We ran r2SCAN+rVV10 on ZrTiMo (I4mm, #107) and found that its volume of the conventional unit cell is 109.7 Å³, its number of atoms in the cell is 6 and its volume per atom is 18.28 Å³.